* tetragonal Cu<sub>2</sub>Al<sub>2</sub>Rh (P4/m), 1 + 1 superlattice: MACE-MPA-0 (machine-learned potential) (remark: doubtful: it relaxed to a cell whose proportions differ from the given one's by over 8%) volume 13.1 Å3/atom
* orthorhombic Lu<sub>2</sub>GeO<sub>5</sub> (Pnma), at 600 K: DFT (r2SCAN) lattice thermal conductivity 4.5 W m⁻¹ K⁻¹, lattice contribution to thermal conductivity in the isotopically pure limit 4.5 W m⁻¹ K⁻¹, κ<sub>L</sub> at 100 nm grain size 3.1 W m⁻¹ K⁻¹, lattice thermal diffusivity 1.5 mm²/s, volumetric specific heat at constant volume 3.08 MJ/(m³ K), anharmonic linewidth/frequency (heat-capacity-weighted, %) 4.7
* 1T''-VTe2 (C2/m), +3.6% shear strain between [100] and [010]: PBEsol+DMFT largest long-lived d-shell local moment in the paramagnetic state 0.912 μB, maximum instantaneous local moment of a d shell 2.115 μB, effective mass enhancement 1.652
* Co2OsSi4 (I41/a): DFT (r2SCAN) E<sub>f</sub> -0.34 eV per atom
* rhombohedral InAg<sub>2</sub>RhLa<sub>4</sub> (R-3m): DFT (r2SCAN) volume 27.1 Å3/atom
* hexagonal SrNaP(0001) surface (P-62m): DFT (r2SCAN) surface energy σ 0.86 J/m^2
* In6SbPTe4 (C2/m): DFT-PBEsol θ<sub>D</sub> from elastic constants 214.8 K
* amorphous 43.9Al<sub>2</sub>O<sub>3</sub>-56.1SiO<sub>2</sub> (mol%): r2SCAN+rVV10 (remark: a learned potential made the glass) mean Born charge of Al 2.76 e, mean Born charge of O -1.73 e, mean Born charge of Si 3.17 e